{"compound": "Li2CaZnF6 (lithium calcium zinc fluoride)", "space_group": "R3", "method": "r2SCAN", "average electron effective mass [m_0]": 0.64}
{"compound": "Na3Er3ZrS8 (sodium erbium zirconium sulfide)", "space_group": "R-3m", "method": "r2SCAN", "average electron effective mass [m_0]": 0.85}
{"compound": "CaWN3 (calcium tungsten nitride)", "space_group": "C2/m", "method": "r2SCAN", "average electron effective mass [m_0]": 1.20}
{"compound": "ZnMnF6 (zinc manganese fluoride)", "space_group": "R-3", "method": "r²SCAN+U", "average electron effective mass [m_0]": 3.00}
{"compound": "CS2", "space_group": "Pnma", "method": "LDA", "remark": "doubtful", "average electron effective mass [m_0]": 1.76}
{"compound": "C6H5AsO3", "space_group": "P2_1/m", "system": "at 1 gigapascals", "method": "rVV10", "remark": "doubtful: two programs disagree under rVV10", "average electron effective mass [m_0]": 1.75}
{"compound": "Ca2Zr7O16 (calcium zirconium oxide)", "space_group": "R-3", "method": "r2SCAN", "average electron effective mass [m_0]": 4.20}
{"compound": "Bi2Cu2Al2S3Cl8", "space_group": "P6_3/m", "method": "r²SCAN+rVV10", "average electron effective mass [m_0]": 0.59}
{"compound": "LaGeN2F", "space_group": "Cmcm", "method": "r2SCAN", "average electron effective mass [m_0]": 0.69}
{"compound": "HfSnPtS6 (hafnium tin platinum sulfide)", "space_group": "P312", "method": "r²SCAN+rVV10", "remark": "doubtful", "average electron effective mass [m_0]": 1.01}
{"compound": "Ga4SnSe7 (gallium tin selenide)", "space_group": "Pc", "method": "r²SCAN+rVV10", "average electron effective mass [m_0]": 0.31}
{"compound": "CaAlTaO5", "space_group": "C2/c", "method": "r2SCAN", "average electron effective mass [m_0]": 1.20}